DFT results

Cs2TaO3F in I4mm by r2SCAN+rVV10 -> unit cell volume (14 atoms) 251.7 Å³
YAl2 in Fd-3m by r2SCAN -> unit cell volume (24 atoms) 483.9 Å³
Mn2Ga2Si in P-3m1 by r2SCAN -> unit cell volume 72.39 Å³, number of formula units Z 1
AlB2-type YSi2 by PET-MAD (a learned potential that was trained on r2SCAN), at its own relaxed structure and not DFT's -> unit cell volume (3 atoms) 57.57 Å³, volume per atom 19.19 Å³
Mg4Se3S in P-43m by r2SCAN -> unit cell volume 201.9 Å³, number of formula units Z 1
Pd3BiP in Pnma by r2SCAN -> unit cell volume (Z = 4) 350.4 Å³
Zr2S3 in P63/mmc by r2SCAN+rVV10 -> unit cell volume (10 atoms) 211.1 Å³
AgCo5Al6 in Cmmm by PBEsol -> unit cell volume 288.8 Å³, number of formula units Z 2, volume per atom 12.03 Å³